Calculated properties

* orthorhombic SiNBr [Pca2₁]: r2SCAN+D4 heat of formation -1.1 eV/atom
* cubic FrRbV₂F₆ [Fm3̄m]: r2SCAN+U heat of formation -3.0 eV/atom
* orthorhombic Cs₂AgTaTe₄ [Fddd]: PBE heat of formation -0.7 eV/atom
* La3TiBi5 [P63/mcm]: r2SCAN+rVV10 heat of formation -1.0 eV/atom
* orthorhombic Tl₂ZnAlTe₅ [Imm2]: r2SCAN+rVV10 heat of formation -0.3 eV/atom
* tetragonal Tc₂AlSi₂ [I4/mmm]: PBE heat of formation -0.6 eV/atom
* orthorhombic cesium trifluoride [Pnnm]: B3LYP heat of formation -1.5 eV/atom
* monoclinic LiScU₂O₈ [C2/m]: r²SCAN heat of formation -3.3 eV/atom
* orthorhombic SrSiN₂ [P2₁2₁2₁]: r²SCAN heat of formation -1.4 eV/atom
* PrPd2In7 [I4/mmm]: r²SCAN heat of formation -0.5 eV/atom
* orthorhombic AcAsTe [Pnma]: r2SCAN+D4 heat of formation -1.5 eV/atom
* hexagonal LaRh₄Si₆ [P6̄m2]: r²SCAN heat of formation -0.7 eV/atom
* orthorhombic HgGeSe₃ [C222]: r2SCAN+rVV10 heat of formation -0.3 eV/atom
* Si6GeC2Sn3 [Cm]: rev-vdW-DF2 heat of formation 0.4 eV/atom
* MgSeO3 [R-3]: r2SCAN+rVV10 heat of formation -1.8 eV/atom; vs observed: MgSeO3 (phase not stated): formation enthalpy -899.75 kJ/mol (298 K)
* orthorhombic zirconium monogermanide [Cmcm]: r²SCAN heat of formation -0.9 eV/atom
* orthorhombic RbBi₂F₇ [Cmm2]: HSE06 heat of formation -2.6 eV/atom
* tetragonal UNiC₂ [P4/nmm]: r²SCAN heat of formation -0.2 eV/atom
* HgBr2 [P42/mnm]: r²SCAN heat of formation -0.5 eV/atom; vs observed: HgBr2 (Cmc21): formation enthalpy -169.45 kJ/mol, or -0.58541 eV/atom (298 K)
* monoclinic CaLa₂ZrO₆ [P2₁/c]: r2SCANh heat of formation -3.7 eV/atom
* rhombohedral SrAl₂O(BO₃)₂ [R3̄c]: r²SCAN heat of formation -3.1 eV/atom
* Zr2CAs [P63/mmc]: r²SCAN heat of formation -1.1 eV/atom
* monoclinic Li₉Al [C2/m]: PBE heat of formation 0.0 eV/atom
* hexagonal CaCu₂Au₃ [P6/mmm]: r²SCAN heat of formation -0.3 eV/atom